Task: estimate the r2SCAN result for In5Li2 in No. 127.
Answer: shortest Li–In bond length 3.02 angstrom and nearest-neighbour In–In distance 3.03 angstrom

Q: What does r2SCAN give for Sc4CTe2Se in P2/m?
A: The shortest Sc–C bond length is 2.30 angstrom, the shortest Sc–Se bond length is 2.69 angstrom and the shortest Sc–Te bond length is 2.86 angstrom.